Computed values

According to r2SCAN with HSE06's shift, a-In0.5Ga0.26Zn0.15Sn0.09Ox (remark: a learned potential made the glass) has a refractive index at 633 nm of 2.076.

At the r2SCAN with HSE06's shift level, a-Si3C (mass density 2.384 g cm⁻³) (remark: a learned potential made the glass; this method failed a lab check: refractive index) shows a refractive index at 633 nm of 3.609.

At the r2SCAN with HSE06's shift level, amorphous In79Sn21 oxide (remark: a learned potential made the glass) shows a refractive index at 633 nm of 2.141.

At the r2SCAN with HSE06's shift level, amorphous tin germanium oxide (Ge/(Sn+Ge) = 0.28) (remark: a learned potential made the glass) shows a refractive index at 633 nm of 1.979.

According to r2SCAN with HSE06's shift, a-Si0.412C0.235N0.353:H (15 at.% H, mass density 2.798 g cm⁻³) (remark: a learned potential made the glass; this method failed a lab check: refractive index) has a refractive index at 633 nm of 2.170.

According to r2SCAN with HSE06's shift, a-Zn0.43Al0.33Sn0.24Ox (remark: a learned potential made the glass) has a refractive index at 633 nm of 1.900.

According to r2SCAN with HSE06's shift, a-In0.59Si0.29Sn0.12Ox (remark: a learned potential made the glass) has a refractive index at 633 nm of 1.895.

According to r2SCAN with HSE06's shift, amorphous zinc tin oxide (Zn0.59Sn0.41O1.41) (remark: a learned potential made the glass) has a refractive index at 633 nm of 2.075.